Calculated properties

Q: What does r2SCAN+U+rVV10 give for BaCo2O3 [Cmc21]?
A: The cell volume V (Z = 4) is 354.5 Å³.

Task: estimate the MACE-MPA-0 (machine-learned potential) result for Nb4CN3 [Imm2].
Answer: cell volume V 177.4 Å³ and number of formula units Z 2

Task: estimate the DFT-PBEsol result for KBrI6 [R-3m].
Answer: cell volume V (hexagonal axes, 24 atoms) 1110 Å³

Q: What does SevenNet-0 (machine-learned potential) give for Co3Pt2Ni3 [Pm]?
A: The cell volume V (Z = 1) is 98.98 Å³.

Task: estimate the DFT-PBEsol result for ZnGa2GeN4 [I-42m].
Answer: cell volume V 181.3 Å³, number of atoms in the cell 16 and volume per atom 11.33 Å³

Task: estimate the HSEsol result for TlBaPO4 [P-3m1].
Answer: cell volume V (Z = 2) 223.9 Å³ and volume per atom 15.99 Å³

Task: estimate the PET-MAD-S 1.6 (machine-learned potential) result for Ti3Ru [Immm].
Answer: cell volume V 127.5 Å³ and number of formula units Z 2

Task: estimate the PBE+D3(BJ) result for arsenic(III) iodide (AsI3) [R-3] (remark: doubtful).
Answer: cell volume V (hexagonal axes) 870.8 Å³ and number of formula units Z 6

Task: estimate the rigid-ion Morse (force field) result for titania (TiO2) [P3_221].
Answer: cell volume V 172.7 Å³ and number of atoms in the cell 9

Task: estimate the MACE-MPA-0 (machine-learned potential) result for CaPd5 [P6/mmm].
Answer: cell volume V (6 atoms) 111.8 Å³

Task: estimate the DFT-PBEsol result for trititanium aluminide (Ti3Al) [I4/mmm].
Answer: cell volume V (8 atoms) 129.0 Å³

Q: What does DFT-PBEsol give for Ba6BiSb2Br3 [C2/m]?
A: The cell volume V is 977.9 Å³ and the number of atoms in the cell is 24.